Simulation summary

When KCdSb [P4/nmm] is calculated with HSE06 with spin–orbit coupling, the undoped conductivity over relaxation time (a, 300 K) is 0.24 ×10¹⁸ per Ω m s, the undoped conductivity over relaxation time (a, 600 K) is 2.3 ×10¹⁸ per Ω m s and the undoped conductivity over relaxation time (a, 900 K) is 5.9 ×10¹⁸ per Ω m s.

We ran HSE06 with spin–orbit coupling on Ga2SiTe [I-42d] and found that its undoped conductivity over relaxation time (900 K) is 0.0034 ×10¹⁸ per Ω m s.

We ran HSE06 with spin–orbit coupling on Sr4Bi2O [I4/mmm] and found that its undoped conductivity over relaxation time (600 K) is 0.00064 ×10¹⁸ per Ω m s and its undoped conductivity over relaxation time (900 K) is 0.020 ×10¹⁸ per Ω m s.

When SrInAlTe4 [P4/nbm] is calculated with r2SCAN with spin–orbit coupling (remark: The undoped crystal's own electrons and holes change the coefficient by 10 μV/K or more up to 10¹⁸ per cm³ at 900 K, and the second set's often at heavier doping and lower temperature too. Those values hang on the gap, and on giving electrons and holes the same relaxation time. r2SCAN usually makes a gap too narrow. HSE06 gives these bands a gap of 1.27 eV), the undoped conductivity over relaxation time (600 K) is 0.00049 ×10¹⁸ per Ω m s and the undoped conductivity over relaxation time (900 K) is 0.021 ×10¹⁸ per Ω m s.

When W2NiB2 [Immm] is calculated with HSE06 with spin–orbit coupling, the undoped conductivity over relaxation time (c, 300 K) is 30 ×10¹⁸ per Ω m s, the undoped conductivity over relaxation time (c, 600 K) is 42 ×10¹⁸ per Ω m s and the undoped conductivity over relaxation time (c, 900 K) is 58 ×10¹⁸ per Ω m s.

When AlSiTe [R-3m] is calculated with HSE06 with spin–orbit coupling, the undoped conductivity over relaxation time (900 K) is 0.0015 ×10¹⁸ per Ω m s.

We ran HSE06 with spin–orbit coupling on IrSbS [Pca21] and found that its undoped conductivity over relaxation time (a, 900 K) is 0.00013 ×10¹⁸ per Ω m s, its undoped conductivity over relaxation time (b, 900 K) is 0.00014 ×10¹⁸ per Ω m s and its undoped conductivity over relaxation time (c, 900 K) is 0.00012 ×10¹⁸ per Ω m s.

We ran r2SCAN with spin–orbit coupling on Ca3W2N6 [I4/mmm] (remark: The undoped crystal's own electrons and holes change the coefficient by 10 μV/K or more up to 10²¹ per cm³ at 300 K, up to 10²¹ at 600 K and up to 10²¹ at 900 K, and the second set's often at heavier doping and lower temperature too. Those values hang on the overlap, and on giving electrons and holes the same relaxation time. r2SCAN can close a real gap. HSE06 gives these bands no gap) and found that its undoped conductivity over relaxation time (a, 300 K) is 150 ×10¹⁸ per Ω m s, its undoped conductivity over relaxation time (a, 600 K) is 150 ×10¹⁸ per Ω m s, its undoped conductivity over relaxation time (a, 900 K) is 150 ×10¹⁸ per Ω m s, its undoped conductivity over relaxation time (c, 300 K) is 0.044 ×10¹⁸ per Ω m s, its undoped conductivity over relaxation time (c, 600 K) is 0.045 ×10¹⁸ per Ω m s and its undoped conductivity over relaxation time (c, 900 K) is 0.048 ×10¹⁸ per Ω m s.

We ran HSE06 with spin–orbit coupling on AgInTeSe [I212121] and found that its undoped conductivity over relaxation time (600 K) is 0.0012 ×10¹⁸ per Ω m s and its undoped conductivity over relaxation time (900 K) is 0.032 ×10¹⁸ per Ω m s.

We ran r2SCAN with spin–orbit coupling on iridarsenite (iridium diarsenide) (remark: The undoped crystal's own electrons and holes change the coefficient by 10 μV/K or more up to 10¹⁸ per cm³ at 900 K, and the second set's often at heavier doping and lower temperature too. Those values hang on the gap, and on giving electrons and holes the same relaxation time. r2SCAN usually makes a gap too narrow. HSE06 gives these bands a gap of 1.28 eV) and found that its undoped conductivity over relaxation time (600 K) is 0.0015 ×10¹⁸ per Ω m s and its undoped conductivity over relaxation time (900 K) is 0.055 ×10¹⁸ per Ω m s.

When TaRuP [Pnma] is calculated with HSE06 with spin–orbit coupling, the undoped conductivity over relaxation time (c, 300 K) is 50 ×10¹⁸ per Ω m s, the undoped conductivity over relaxation time (c, 600 K) is 51 ×10¹⁸ per Ω m s and the undoped conductivity over relaxation time (c, 900 K) is 52 ×10¹⁸ per Ω m s.

We ran r2SCAN with spin–orbit coupling on Ba2SrCaSb2O [Immm] (remark: The undoped crystal's own electrons and holes change the coefficient by 10 μV/K or more up to 10¹⁹ per cm³ at 900 K, and the second set's often at heavier doping and lower temperature too. Those values hang on the gap, and on giving electrons and holes the same relaxation time. r2SCAN usually makes a gap too narrow. HSE06 gives these bands a gap of 0.76 eV) and found that its undoped conductivity over relaxation time (c, 300 K) is 3.7e-06 ×10¹⁸ per Ω m s, its undoped conductivity over relaxation time (c, 600 K) is 0.0021 ×10¹⁸ per Ω m s and its undoped conductivity over relaxation time (c, 900 K) is 0.021 ×10¹⁸ per Ω m s.